According to r²SCAN + SOC, holes in triclinic Sr(OH)Cl·4H2O (P-1) (remark: The holes are so heavy that they may hop rather than move in bands, which the calculation assumes) has a maximum power factor per unit relaxation time (PF/τ) at 300 K of 5.9 ×10¹⁰ W/(m K² s), a maximum power factor per unit relaxation time (PF/τ) at 600 K of 6.7 ×10¹⁰ W/(m K² s) and a maximum power factor per unit relaxation time (PF/τ) at 900 K of 7.1 ×10¹⁰ W/(m K² s). At the r²SCAN+U level, monoclinic Ca2ZrVO6 (C2/m) shows a hole effective mass along the b axis of 5.6 m_e and a hole effective mass along the c axis of 8.9 m_e. According to r²SCAN+rVV10, the cubic AsTe (311) surface (Fm-3m) has a specific surface energy of 0.46 J/m2. According to r²SCAN + SOC, rhombohedral Bi3ScO6 (R-3) has a spin splitting of the valence band of 0.00 meV, a coefficient α of the SOC-induced valence-band spin splitting of 0.00 eV Å, a spin splitting ΔCB of 0.00 meV and a linear spin-splitting coefficient of the conduction band of 0.00 eV Å. At the r2SCAN level, orthorhombic YCuAl3 (Pnma) shows an average net Bader charge per Y atom of 1.48 e, an average net Bader charge per Cu atom of -2.93 e and an average net Bader charge per Al atom of 0.48 e. According to r2SCAN, orthorhombic TaNiPd (Cmcm) has an elastic stiffness constant C11 of 238 GPa, an elastic stiffness constant C12 of 224 GPa, an elastic stiffness constant C13 of 174 GPa, an elastic stiffness constant C22 of 342 GPa, an elastic stiffness constant C23 of 146 GPa and an elastic stiffness constant C33 of 386 GPa. According to r2SCAN, rhombohedral Sc2AsTe (R-3m) has an elastic shear modulus of 52 GPa and a modulus of elasticity of 127 GPa. At the r2SCAN level, K6BaO4 (P63mc) shows an energy above the convex hull of 32 meV per atom, a cohesive energy of 3.11 eV/atom and a volumetric mass density of 3.00 g/cm³. At the SevenNet-0+D3(BJ) (machine-learned potential) level, monoclinic bismuth orthoniobate (BiNbO4) (P2/c) (lattice fixed to that of InNbO4) shows a lowest Γ-point phonon frequency excluding acoustic modes (imaginary reported as negative) of 76.51 1/cm. According to r2SCAN, the (21-31) surface of Y6VO12 (R-3) (ending in O over O and 2 O) has a specific surface energy of 0.67 J/m2. According to r2SCAN, Li2ZnCl4 (Fd-3m) has an elastic stiffness constant C11 of 51.1 GPa, an elastic stiffness constant C12 of 28.6 GPa and an elastic stiffness constant C44 of 23.6 GPa. According to OFR2, BiAuTe2 (R-3m) has a formation enthalpy of -0.02 eV/atom.